Computed values

r2SCAN, harmonic predicts that the cesium potassium antimonide Cs<sub>2</sub>KSb in F-43m (element: K) has a lowest zone-center optical phonon frequency from r2SCAN (imaginary modes shown as negative) of 47 cm-1, an ω<sub>max</sub>(Γ) (r2SCAN, no LO-TO splitting) of 91 cm-1, a lowest r2SCAN phonon frequency at zone-boundary points q = G/2 (negative if imaginary) of 8 cm-1, a largest-magnitude imaginary frequency in the r2SCAN phonon spectrum (shown as negative, 0 if none) of 0 cm-1, a maximum phonon frequency (r2SCAN) of 106 cm-1 and a phonon DOS centroid (r2SCAN) of 61 cm-1.
DFT (PBEsol) gives the lithium magnesium bismuth arsenide Li<sub>2</sub>Mg<sub>2</sub>BiAs in Pmm2 (3 + 3 superlattice) a density of electronic states g(E) within roughly 0.4 eV on either side of the Fermi level of 0.137 states/eV per atom.